First-principles data

Fe3Al [Immm] by r2SCAN meta-GGA -> saturation magnetic polarisation J$_{s}$ 1.78 T, Fermi-level spin polarization -24 %; vs experiment: Fe3Al (phase not stated): saturation magnetisation 1.4 T (13 wt% Al)
Ca$_{3}$Cu$_{2}$NiP$_{4}$O$_{16}$ [P2$_{1}$] by r²SCAN+U -> saturation magnetic polarisation J$_{s}$ 0.073 T
LiCr2TiO6 [P1] by r²SCAN+U -> saturation magnetic polarisation J$_{s}$ 0.60 T
Y4RhIr [C2/c] by r2SCAN meta-GGA -> saturation magnetic polarisation J$_{s}$ 0.038 T, Fermi-level spin polarization 7 %
PuU$_{3}$N$_{4}$ [Cmmm] by r2SCAN meta-GGA -> saturation magnetic polarisation J$_{s}$ 0.34 T, Fermi-level spin polarization -5 %
ZnRh$_{2}$Co [P4/mmm] by r2SCAN meta-GGA -> saturation magnetic polarisation J$_{s}$ 0.85 T, Fermi-level spin polarization -75 %
PuZnCsCl$_{6}$ [P312] by r²SCAN+rVV10 -> saturation magnetic polarisation J$_{s}$ 0.19 T
K6O3Cl [P21/m] by r²SCAN+rVV10 -> saturation magnetic polarisation J$_{s}$ 0.051 T, Fermi-level spin polarization -100 %
CoNiSe$_{2}$ [P$\bar{4}$m2] by r²SCAN+rVV10 -> saturation magnetic polarisation J$_{s}$ 0.012 T, Fermi-level spin polarization 13 %
NbNiO$_{4}$ [P2/c] by r²SCAN+U -> saturation magnetic polarisation J$_{s}$ 0.19 T
Fe2Pd4Cu3 [C2/m] by r2SCAN meta-GGA -> saturation magnetic polarisation J$_{s}$ 0.73 T, Fermi-level spin polarization -43 %
Pu$_{2}$AcLiN$_{4}$ [Cmcm] by r2SCAN meta-GGA -> saturation magnetic polarisation J$_{s}$ 0.79 T, Fermi-level spin polarization 100 %
V$_{2}$Cr$_{2}$GaS$_{8}$ [Imm2] by r2SCAN meta-GGA -> saturation magnetic polarisation J$_{s}$ 0.44 T
MnSb$_{2}$H$_{4}$F$_{16}$ [P$\bar{1}$] by r²SCAN+U+rVV10 -> saturation magnetic polarisation J$_{s}$ 0.22 T
TiBaKF$_{6}$ [C2/c] by r²SCAN+U -> saturation magnetic polarisation J$_{s}$ 0.071 T
Np$_{3}$PN$_{6}$ [Cmc2$_{1}$] by r2SCAN meta-GGA -> saturation magnetic polarisation J$_{s}$ 0.70 T
Y$_{3}$Ge$_{2}$ [P4/mbm] by r2SCAN meta-GGA -> saturation magnetic polarisation J$_{s}$ 0.062 T, Fermi-level spin polarization -2 %
ZnBa$_{2}$F$_{7}$ [C2/c] by r2SCAN meta-GGA -> saturation magnetic polarisation J$_{s}$ 0.074 T, Fermi-level spin polarization -100 %
Mn$_{2}$Li$_{2}$OF$_{6}$ [P$\bar{1}$] by r²SCAN+U -> saturation magnetic polarisation J$_{s}$ 0.79 T
ScAg$_{2}$Cs$_{3}$F$_{9}$ [P$\bar{3}$m1] by r2SCAN meta-GGA -> saturation magnetic polarisation J$_{s}$ 0.044 T, Fermi-level spin polarization -100 %
CuPt$_{3}$Pd$_{2}$ [P$\bar{3}$m1] by r2SCAN meta-GGA -> saturation magnetic polarisation J$_{s}$ 0.14 T, Fermi-level spin polarization -25 %
Nb$_{3}$MnS$_{6}$ [P6$_{3}$22] by r2SCAN meta-GGA -> saturation magnetic polarisation J$_{s}$ 0.27 T, Fermi-level spin polarization 55 %
Pd$_{4}$Fe$_{3}$ [C2/m] by r2SCAN meta-GGA -> saturation magnetic polarisation J$_{s}$ 1.26 T, Fermi-level spin polarization -55 %
PuTlSiS$_{4}$ [P$\bar{1}$] by r²SCAN+rVV10 -> saturation magnetic polarisation J$_{s}$ 0.34 T